compound  space group  case  method  result
Zr$_{6}$N  P-31m, no. 162  -  DFT-r2SCAN  mean phonon frequency (Zr) 151 cm-1; mean phonon frequency (N) 455 cm-1
CaO  P63/mmc  -  DFT-r2SCAN  nearest neighbours (Ca–O) 2.39 Å
BiTe2  C2/m  neutral Bi-on-Te antisite (site 4 of 4), 36-atom cell  r2SCAN+D3(BJ)  mean outward shift of the defect site's first shell of neighbours -0.141 Å; largest shift of a host atom 0.141 Å
rubidium hexachloroplumbate  Fm-3m, no. 225  -  r2SCAN+rVV10  electrons per atom (filled shells, Rb 4p) 6.0; band centre from the valence band top (filled shells, Rb 4p) -8.47 eV; electrons per atom (filled shells, Pb 6s) 1.3; band centre from the valence band top (filled shells, Pb 6s) -7.69 eV; electrons per atom (filled shells, Pb 6p) 1.7; electrons per atom (filled shells, Cl 3p) 5.5
α-titanium monoxide  C2/m, no. 12  -  DFT-r2SCAN  elongation of the equilibrium shape 1.03; flatness of the equilibrium shape 1.01; share of the equilibrium shape on its main form of face 26 %; mean surface energy of the equilibrium shape 1.46 J/m²; formation energy of a 5 nm particle -2.613 eV per atom
Al$_{2}$FeZr$_{3}$Hf$_{3}$  P-62m, no. 189  -  DFT-r2SCAN  electrons per atom (filled shells, Al 3p) 2.4; band centre from the Fermi level (filled shells, Al 3p) -1.97 eV
LaVO4  P21/c  at 600 K  DFT-r2SCAN  median free path (heat carriers) 4.5 nm; median speed (heat carriers) 2.2 km/s; median lifetime (heat carriers) 1.7 ps
BaCuTe2  I-4m2  -  DFT-HSE06  calculated band gap 0.00 eV